tolbachite (CuCl2) in C2/m by rev-vdW-DF2 -> volume of the conventional unit cell 128.6 Å³, number of formula units Z 2